formula & symmetry & case & method & result & measured \\
\hline
Li4Sr3Si2N6 & C2/m & (110) surface, ending in half a plane of Sr over N, from the bulk band edges & HSE06 hybrid DFT & surface electron affinity (EA) -1.0 eV & - \\
N3 W1 Y1 & Ama2 & (010) surface, 14.5 Å thin film & HSE06 hybrid DFT & surface electron affinity (EA) 2.8 eV & - \\
LuNiO3 & P21/c & (001) surface, ending in half a plane of O over LuO, from the bulk band edges & r2SCAN meta-GGA & surface electron affinity (EA) 5.6 eV & - \\
SRO (SrRuO3) & P21/m & (001) surface, O-terminated, with RuO beneath, from the bulk band edges & r2SCAN meta-GGA & surface electron affinity (EA) 3.8 eV & - \\
Cd3 Mg1 Te4 & I-42m & (102) surface, Cd3 Mg1 Te4-terminated, with Cd3 Mg1 Te4 beneath, from the bulk band edges & HSE06 hybrid DFT & surface electron affinity (EA) 3.9 eV & - \\
Cd1 Mg2 S2 Se1 & Cmc21 & (100) surface, MgS-terminated, with MgS beneath, from the bulk band edges & HSE06 hybrid DFT & surface electron affinity (EA) 3.5 eV & - \\
Zn3Te2Se & Cc & (13-3) surface, ending in half a plane of Zn over Zn4Te4Se2, from the bulk band edges & r2SCAN+rVV10 & surface electron affinity (EA) 3.8 eV & - \\
AgScCr2O8·2H2O & P-1 & (001) surface, ending in half a plane of Ag over O, from the bulk band edges & HSE06 hybrid DFT & surface electron affinity (EA) 4.9 eV & - \\
Ba1 Cu1 F4 & Cmc21 & (010) surface, F-terminated, with F and Ba beneath, from the bulk band edges & r2SCAN meta-GGA & surface electron affinity (EA) 5.0 eV & - \\
As1 In1 S3 & - & substitutional P impurity at the As site (PAs) in a sheet, 1 in every 4 substituted & vdW-DF3-opt2 & electron affinity (EA) 5.2 eV & - \\
PdAs2O6 & P-31m & (10-10) surface, ending in 2 O over As, from the bulk band edges & r2SCAN meta-GGA & surface electron affinity (EA) 7.4 eV & - \\
Ba4InNbO8 & Cmmm & (010) surface, ending in O over Ba2O, from the bulk band edges & HSE06 hybrid DFT & surface electron affinity (EA) -0.1 eV & - \\
Ir3 La1 Si7 & R-3c & (0001) surface, La-terminated, with 3 Si beneath, from the bulk band edges & HSE06 hybrid DFT & surface electron affinity (EA) 2.7 eV & - \\
B4 zinc oxide & - & (10-10) surface, ZnO-terminated, with ZnO beneath, from the bulk band edges & HSE06 hybrid DFT & surface electron affinity (EA) 4.5 eV & surface electron affinity 4.6 eV (single crystal, (10-10) face, sputtered and annealed, extrapolated to time zero after annealing, ARUPS) \\
C4H6HgN8 & I41/a & (100) surface, terminated by a half-occupied layer of N, with CH beneath, from the bulk band edges & HSE06 hybrid DFT & surface electron affinity (EA) 2.3 eV & - \\
Be1 La3 S7 V1 & P63 & (11-20) surface, La-terminated, with LaS2 beneath, from the bulk band edges & r2SCAN meta-GGA & surface electron affinity (EA) 3.7 eV & - \\
NaGeP & P63mc & (11-20) surface, 3.6 Å film & HSE06 hybrid DFT & surface electron affinity (EA) 2.5 eV & - \\
Ir3 Si7 & Im-3m & (110) surface, terminated by a half-occupied layer of Si, with IrSi beneath, from the bulk band edges & r2SCAN meta-GGA & surface electron affinity (EA) 4.2 eV & - \\
Hg1 K2 Te2 & C2/m & (010) surface, 14.1 Å thin film & PBEsol+D3(BJ) & surface electron affinity (EA) 3.1 eV & - \\
Ba2 H6 Mg1 & Fm-3m & (111) surface, 9.2 Å thin film & r2SCAN meta-GGA & surface electron affinity (EA) 0.7 eV & - \\
SrZn2F6 & C2/m & (20-1) surface, ending in F over Zn, from the bulk band edges & r2SCAN meta-GGA & surface electron affinity (EA) 3.0 eV & - \\
Ca2SnS4 & Pnma & (010) surface, ending in half a plane of Ca over S, from the bulk band edges & HSE06 hybrid DFT & surface electron affinity (EA) 3.0 eV & - \\
Ge7 Si9 & Pm & (001) surface, terminated by 4 Ge, with 4 Si beneath, from the bulk band edges & HSE06 hybrid DFT & surface electron affinity (EA) 4.1 eV & - \\
zinc blende indium phosphide & F-43m & (110) surface, 10.4 Å thin film & HSE06 hybrid DFT & surface electron affinity (EA) 3.9 eV & surface electron affinity 4.38 eV (single crystal, (110) face, photoelectric threshold minus gap) \\